| crystal | space group | theory | electron mean free path due to electron-phonon scattering at 300 K [nm] | phonon-limited electrical resistivity at 300 K [μΩ cm] |
|---|---|---|---|---|
| Hf$_2$MnCo$_5$B$_2$ (hafnium manganese cobalt boride) | P4/mbm, tetragonal | phonons alone in PBEsol, with the spins held in order, at 300 K | 13.2 | 21.13 |